According to r2SCAN meta-GGA, Cu2InAlO4 [P2/c] has a volume of the conventional unit cell (16 atoms) of 187.2 Å³ and a volume per atom of 11.70 Å³. According to DFT (PBEsol), orthorhombic Cr4 V3 W5 [Imm2] has a unit cell volume (Z = 2) of 325.4 Å³. At the r2SCAN+U level, trigonal F9 K3 Mg1 V2 [P-3m1] shows a unit cell volume of 204.0 Å³ and a number of formula units Z of 1. According to r2SCAN meta-GGA, tetragonal Al1 Cu1 Ga1 [I4mm] has a unit cell volume of 86.49 Å³, a number of formula units Z of 2 and a volume per atom of 14.41 Å³. According to PET-OMAD-S+D3(BJ) (machine-learned potential), monoclinic ordered Sn0.5Ge0.5Se2 [C2/m] (remark: doubtful: it relaxed to a cell whose proportions differ from the given one's by over 8%) has a cell volume V of 262.2 Å³ and a number of atoms in the cell of 12. At the PET-OMAD-S (machine-learned potential) level, SrZn2 [Fd-3m] shows a unit cell volume of 515.8 Å³ and a number of atoms in the cell of 24. According to r2SCAN meta-GGA, tetragonal Ge3 Sr5 [P4/ncc] has a unit cell volume (32 atoms) of 1052 Å³. At the r2SCAN meta-GGA level, alpha-Si3N4 [P31c] shows a cell volume V (Z = 4) of 292.5 Å³. According to r2SCAN+U+rVV10, tetragonal Ca1 Cu2 O2 [I41/amd] has a conventional cell volume of 254.8 Å³ and a number of formula units Z of 4. According to r2SCAN meta-GGA, tetragonal S1 Ti3 [P42/n] has a cell volume V (32 atoms) of 475.8 Å³. At the r2SCAN meta-GGA level, Chevrel-phase LaMo6S8 shows a conventional cell volume (hexagonal axes, Z = 3) of 846.4 Å³. According to PET-OMat-S+D3(BJ) (machine-learned potential), cubic Ag1 Ba1 Sb1 Sr1 [F-43m] has a unit cell volume (16 atoms) of 523.6 Å³. According to SCAN, tetragonal Ca1 O2 Sr1 [P4/mmm] has a volume of the conventional unit cell of 69.43 Å³ and a number of formula units Z of 1. According to HSEsol, tetragonal Cd1 Na2 Se4 Si1 [I-42m] has a volume of the unit cell (16 atoms) of 370.4 Å³. At the r2SCAN meta-GGA level, cubic Hf1 Ir1 [P213] shows a conventional cell volume of 145.8 Å³ and a number of formula units Z of 4. According to PBE+U, Cs2Co2Si2O7 [Pnn2] has a volume of the conventional unit cell of 488.0 Å³ and a number of atoms in the cell of 26. At the PET-OMAD-S (machine-learned potential) level, TaGeC2 [P63mc] shows a volume of the conventional unit cell of 104.7 Å³ and a number of formula units Z of 2. According to DFT (PBE), LaYN2 [R-3m] has a cell volume V (hexagonal axes, Z = 3) of 199.8 Å³. According to LAK, orthorhombic Al1 B2 N3 [Imm2] has a volume of the conventional unit cell (Z = 2) of 88.06 Å³. According to SevenNet-l3i5+D3(BJ) (machine-learned potential), Bi2O2Se [I4/mmm] has a cell volume of 184.4 Å³, a number of formula units Z of 2 and a volume per atom of 18.44 Å³. According to DFT-LDA, tetragonal Al2 Mn1 [P4/mmm] (remark: doubtful) has a volume of the unit cell of 44.76 Å³ and a number of atoms in the cell of 3. At the r2SCAN meta-GGA level, tetragonal Br1 Ca1 I1 [I4/m] shows a volume of the unit cell (24 atoms) of 1004 Å³. At the r2SCAN+rVV10 level, ScTe5 [Cmcm] shows a cell volume (Z = 4) of 805.7 Å³. According to r2SCAN meta-GGA, hexagonal Al1 Ni1 Sc1 [P-62m] has a conventional cell volume of 141.3 Å³ and a number of formula units Z of 3.